An electron trapped by its own lattice distortion in orthorhombic LiCl·H2O (space group No. 63) was studied in DFT (r2SCAN) (remark: no self-trapped carrier was found), where its self-trapping energy equals 0.00 eV.
tetragonal Ti2Fe5AlB2 (space group No. 127) was studied in DFT (r2SCAN), where its ρλ figure of merit along the worst transport axis equals 42.1 ×10⁻¹⁶ Ω m² and its transport spin polarisation equals 38 %.